At the DFT-r2SCAN level, tetragonal ZrNb$_2$Ga$_4$ (#139) shows an intensity reflection coefficient at 450 nm of 52 %, an intensity reflection coefficient at 550 nm of 45 %, an intensity reflection coefficient at 633 nm of 50 % and an intensity reflection coefficient at 650 nm of 51 %. According to r²SCAN with HSE06 band edges, O-site N in benitoite-type KMgP$_3$O$_9$ (Wyckoff position 6k (0.43, 0.28, 0.25), at the defect's most favourable chemical potential limit) (remark: further charges may be stable) has an E$_f$(q = 0, E$_F$ = E$_{VBM}$) of 1.90 eV and an E$_f$(q = -1, E$_F$ = E$_{VBM}$) of 4.41 eV. According to DFT-r2SCAN, tetragonal V$_2$Au$_3$ (#129) has a G-modulus of 48.5 GPa, an E of 130 GPa, a Poisson's ratio of 0.34, a density of 14 g cm⁻³, a K of 138 GPa and a universal anisotropy index (5G_V/G$_R$ + K$_V$/K$_R$ − 6) of 4.9. At the DFT-r2SCAN level, Ti3TaSn2 (Cmmm) shows a single-crystal elastic constant C11 of 178 GPa, a single-crystal elastic constant C12 of 97.2 GPa, a single-crystal elastic constant C13 of 122 GPa, a single-crystal elastic constant C22 of 212 GPa, a single-crystal elastic constant C23 of 87.0 GPa and a single-crystal elastic constant C33 of 167 GPa.